First-principles data

We ran PET-MAD-S 1.6 (machine-learned potential) on CsKAgTlCl₆ in No. 129 and found that its volume of the unit cell is 584.2 Å³ and its number of atoms in the cell is 20.

When Ca₂Mg₄PdPt₃ in No. 38 is calculated with r²SCAN, the volume of the conventional unit cell is 410.7 Å³ and the number of atoms in the cell is 20.

When LiAgF4 in C2/m is calculated with HSE, the unit cell volume is 152.0 Å³, the number of formula units Z is 2 and the volume per atom is 12.67 Å³.

We ran GGA-PBE on Tb₅Pr₄Fe₄Hg₅ in No. 123 and found that its unit cell volume (Z = 1) is 444.2 Å³.